Computed values

At the DFT-r2SCAN level, B$_{2}$SeS$_{2}$ (I4$_{1}$md) shows an ε$_{s}$ of 7.1.